Simulation summary

double perovskite Ba2YSbO6, substitutional fluorine impurity at the oxygen site, in the growth that favours it most
functional: r2SCAN with HSE06 band edges
defect formation energy of the +1 charge state for EF at the valence band edge: -2.00 eV
defect formation energy of the 0 charge state for EF at the valence band edge: 2.52 eV
defect formation energy of the -1 charge state for EF at the valence band edge: 6.33 eV

InTeI (P21/c)
functional: r2SCAN+rVV10
effective mass of electrons in the layer plane: 0.67 m0
me* (DOS): 0.87 m0
effective density of states for electrons at room temperature: 2e+19 cm⁻³
splitting between the lowest and second-lowest conduction bands: 0.09 eV
mh: 1.1 m0
hole mass mh along the layers: 1.2 m0